Task: estimate the r2SCAN result for LaAgSi (Immm).
Answer: energy above hull 24 meV/atom, cohesive energy 4.42 eV/atom, states at Fermi level 0.20 per eV per atom, unenhanced Sommerfeld coefficient 1.41 mJ/(mol K²) and density 6.44 g/cm³

Q: What does r2SCAN give for ZrTiZnAl (P4mm)?
A: The energy above hull is 70 meV/atom, the cohesive energy is 4.20 eV/atom, the states at Fermi level is 0.58 per eV per atom, the unenhanced Sommerfeld coefficient is 5.48 mJ/(mol K²) and the density is 5.55 g/cm³.

Q: What does r2SCAN give for Sr4PtAu (P4/mmm)?
A: The energy above hull is 39 meV/atom, the cohesive energy is 3.33 eV/atom, the states at Fermi level is 0.62 per eV per atom, the unenhanced Sommerfeld coefficient is 8.82 mJ/(mol K²), the density is 5.87 g/cm³ and the formation energy with spin-orbit coupling is -0.610 eV/atom.

Task: estimate the r2SCAN result for LaAuZn2 (Cmcm).
Answer: energy above hull 19 meV/atom, cohesive energy 3.15 eV/atom, states at Fermi level 0.56 per eV per atom, unenhanced Sommerfeld coefficient 5.28 mJ/(mol K²), density 9.43 g/cm³ and formation energy with spin-orbit coupling -0.594 eV/atom

Q: What does r²SCAN+rVV10 give for CaSn2Sb (P4/mmm)?
A: The energy above hull is 123 meV/atom, the cohesive energy is 3.41 eV/atom, the states at Fermi level is 0.49 per eV per atom, the unenhanced Sommerfeld coefficient is 4.64 mJ/(mol K²), the density is 6.21 g/cm³ and the formation energy with spin-orbit coupling is -0.421 eV/atom.

Q: What does PBEsol+DMFT give for YRhIn2 (Cmcm)?
A: The electronic heat capacity coefficient γ is 6.704 mJ/(mol K²).

Task: estimate the r²SCAN+U result for Sr3Ni2PuO9 (P-3m1).
Answer: energy above hull 43 meV/atom, states at Fermi level 0.13 per eV per atom, unenhanced Sommerfeld coefficient 4.7 mJ/(mol K²), density 6.71 g/cm³ and states at Fermi level with spin-orbit coupling 0.13 per eV per atom

Q: What does PBEsol+DMFT give for MgTi2Pt2 (Immm) (lattice fixed to that of MgSc2Pt2)?
A: The electronic heat capacity coefficient γ is 28.385 mJ/(mol K²).

Q: What does PBEsol+DMFT give for fcc palladium (Pd) (-1.5% biaxial strain parallel to (111))?
A: The electronic heat capacity coefficient γ is 6.294 mJ/(mol K²).
Experimentally, unstrained Pd (Fm-3m) has a Sommerfeld coefficient of 9.9 mJ/(mol K²) (low-temperature heat capacity).

Q: What does r2SCAN give for jeppeite (K2Ti6O13) (C2/m)?
A: The vibrational entropy (50 K) is 19 J/(mol K), the vibrational entropy (100 K) is 84 J/(mol K), the vibrational entropy (200 K) is 244 J/(mol K), the vibrational entropy (298 K) is 386 J/(mol K), the vibrational entropy (600 K) is 697 J/(mol K) and the vibrational entropy (1000 K) is 951 J/(mol K).

Q: What does PET-OMAD, anharmonic (SCPH), at 300 K, on a structure that the potential relaxed and DFT didn't give for ordered AlAs0.5P0.5 (I-42d) (temperature: 300)?
A: The volume at 300 K by SCPH in a learned potential is 21.74 Å³ per atom and the vibrational entropy at 300 K by SCPH in a learned potential is 49.8 J/(mol K).

Task: estimate the r²SCAN+rVV10 result for Sr2IrN (P4/mmm).
Answer: energy above hull 7 meV/atom, cohesive energy 4.68 eV/atom, states at Fermi level 0.53 per eV per atom, unenhanced Sommerfeld coefficient 5.00 mJ/(mol K²), density 5.88 g/cm³ and formation energy with spin-orbit coupling -0.604 eV/atom